DFT results

| crystal | symmetry | theory | remark | result |
|---|---|---|---|---|
| manganese disulfide | R-3m | DFT-LDA | doubtful: it relaxed to a cell whose proportions differ from the given one's by over 8%; other calculations of this phase find no net moment | total magnetization 2.42 μB per formula unit |
| BaPtSi | I41md | r2SCAN meta-GGA | - | total magnetization 0.00 μB per formula unit |
| F4PtTi | P-1 | r²SCAN+U | the magnetic order is undecided | magnetic moment 0.05 μB/formula unit |
| Cu2O2S2Sr2Zn | I4/mmm | HSE06 hybrid DFT | - | total magnetic moment 0.00 μB per formula unit |
| Mn5RuV6 | Immm | r2SCAN meta-GGA | - | net moment 0.91 μB/formula unit |
| B2GdO6Rb3 | Pnnm | PBE+U | another spin order may be lower | total spin moment per formula unit 7.00 μB |
| MoPt3Co2 | P-6m2 | AM05 | another spin order may be lower | total spin moment 4.47 μB/formula unit |
| KO12Sr3Ta4 | Im-3 | r2SCAN meta-GGA | - | magnetic moment 0.00 μB per formula unit |